* K₂Tl₃InBr₆ (space group C2): revTPSS calculated bandgap 2.7 eV